Simulation summary

r2SCAN predicts that monoclinic La3Ag4Sn2 (space group C2/m) has a resistivity times mean free path along worst axis of 99.5 ×10⁻¹⁶ Ω m². r2SCAN gives monoclinic AgIn6Ga3 (space group P21/c) a resistivity times mean free path along worst axis of 15.7 ×10⁻¹⁶ Ω m². r2SCAN predicts that tetragonal Mn2CuAl (space group P4mm) has a resistivity times mean free path along worst axis of 16.0 ×10⁻¹⁶ Ω m² and a spin polarisation of current of -23 %. r2SCAN gives tetragonal Zr4RhSi (space group P4/mcc) a resistivity times mean free path along worst axis of 24.9 ×10⁻¹⁶ Ω m². r2SCAN predicts that Ca5GeSi2 (space group I4/mcm) has a resistivity times mean free path along worst axis of 172 ×10⁻¹⁶ Ω m². r2SCAN predicts that monoclinic Ta4Nb4Mo3 (space group C2/m) has a resistivity times mean free path along worst axis of 8.50 ×10⁻¹⁶ Ω m². r2SCAN predicts that orthorhombic RuPt2 (space group Immm) has a resistivity times mean free path along worst axis of 6.18 ×10⁻¹⁶ Ω m² and a spin polarisation of current of 27 %. r2SCAN gives orthorhombic Sr2Rh4Sn3 (space group Cmce) a resistivity times mean free path along worst axis of 30.2 ×10⁻¹⁶ Ω m².